SrMg2P2 (P-3m1)
functional: DFT (PBEsol)
cell volume V (Z = 1): 113.6 Å³
volume per atom: 22.71 Å³

Pr-Pt-Bi compound Pr₅Pt₂Bi (I4/mcm)
functional: r2SCAN meta-GGA
unit cell volume (32 atoms): 944.3 Å³

CsCl-type TmAu (Pm3̄m)
functional: r2SCAN meta-GGA
unit cell volume (2 atoms): 45.06 Å³

lead oxide PbO₂ (I4₁/amd)
functional: r2SCAN+rVV10
volume of the conventional unit cell: 190.2 Å³
number of atoms in the cell: 12

Re₃CO (P3̄m1)
functional: r2SCAN meta-GGA
conventional cell volume: 119.4 Å³
number of formula units Z: 2

Ba2CN2BrI (P1)
functional: r2SCAN meta-GGA
unit cell volume: 204.3 Å³
number of formula units Z: 1

mercury beryllium fluoride HgBeF₄ (Fddd)
functional: r2SCAN+rVV10
conventional cell volume: 589.4 Å³
number of formula units Z: 8
volume per atom: 12.28 Å³

Sr2NbSnO6 (I4/m)
functional: RPBE
volume of the conventional unit cell (Z = 2): 293.1 Å³
volume per atom: 14.66 Å³

AsPN₂F₄ (Cm)
functional: HSE06+D3
cell volume: 235.7 Å³
number of formula units Z: 2

Cr-Mn-Al compound Cr₂Mn₃Al (P4/mmm)
functional: r2SCAN meta-GGA
cell volume: 67.14 Å³
number of atoms in the cell: 6
volume per atom: 11.19 Å³

cadmium titanium tin oxide CdTi₂SnO₆ (R3)
functional: DFT (PBEsol)
unit cell volume (hexagonal axes, Z = 3): 370.3 Å³

InGaNSb (R3m)
functional: PW91
unit cell volume (hexagonal axes): 275.5 Å³
number of formula units Z: 3

yttrium bismuth gallium oxide Y₁₇Bi₆GaO₃₆ (P1)
functional: r2SCANh
unit cell volume: 910.8 Å³
number of atoms in the cell: 60
volume per atom: 15.18 Å³

Cu-Pd-Al compound CuPd₂Al₄ (Cmmm)
functional: DFT (PBEsol)
volume of the unit cell: 209.1 Å³
number of atoms in the cell: 14

iron gallium boride Fe₅Ga₂B₂ (Cmce)
functional: r2SCAN meta-GGA
volume of the conventional unit cell: 390.2 Å³
number of atoms in the cell: 36

barium iron sulfide BaFe₄S₇ (P1)
functional: r2SCAN meta-GGA
unit cell volume (12 atoms): 265.9 Å³

Pt8Sb (I4/mmm)
functional: r2SCAN meta-GGA
cell volume: 284.1 Å³
number of formula units Z: 2

VMoCo8 (P4/m)
functional: r2SCAN+rVV10
remark: doubtful
unit-cell volume: 113.6 Å³
number of atoms in the cell: 10

W-Ni-Pt compound W₃Ni₄Pt₂ (P2₁/m)
functional: r2SCAN meta-GGA
unit-cell volume: 237.8 Å³
number of formula units Z: 2

rhombohedral Al₄C₃ (R3̄m)
functional: DFT-LDA
unit cell volume (hexagonal axes, Z = 3): 236.8 Å³

FrAmSe2 (R-3m)
functional: r2SCAN+rVV10
conventional cell volume (hexagonal axes, Z = 3): 413.6 Å³
volume per atom: 34.47 Å³

NaNO₃ (P2₁/m)
functional: r2SCAN+rVV10
unit cell volume (Z = 2): 116.3 Å³
volume per atom: 11.63 Å³

In₂Al₄AsP₅ (P3m1)
functional: GFN1-xTB (tight binding)
conventional cell volume (Z = 1): 276.3 Å³
volume per atom: 23.02 Å³

Mg-Ni-Cu-Ga compound MgNiCuGa (F4̄3m)
functional: r2SCAN meta-GGA
unit cell volume (Z = 4): 209.4 Å³

W-Mo-Al compound W₃Mo₃Al₂ (Pmm2)
functional: DFT-LDA
unit cell volume: 118.7 Å³
number of formula units Z: 1

mercury selenide HgSe (R3m)
functional: N12
conventional cell volume (hexagonal axes, 18 atoms): 532.9 Å³
volume per atom: 29.61 Å³

FrCsTiCl6 (F-43m)
functional: r2SCAN+D3(BJ)-ATM
unit cell volume (Z = 4): 1097 Å³

lead phosphide PbP (C2/m)
functional: vdW-DF3-opt2
unit cell volume (Z = 12): 617.0 Å³

B1 CsI
functional: DFT-LDA
cell volume (Z = 4): 416.6 Å³

Ti-Cu compound TiCu₂ (P6/mmm)
functional: EAM (force field)
volume of the unit cell (Z = 1): 42.07 Å³

sodium molybdenum fluoride Na₂MoF₆ (P4₂/mnm)
functional: r2SCAN+U
unit cell volume (18 atoms): 253.4 Å³
volume per atom: 14.08 Å³

zirconium tungsten silicide ZrW₂Si₂ (P4/mbm)
functional: DFT (PBEsol)
cell volume V: 154.6 Å³
number of formula units Z: 2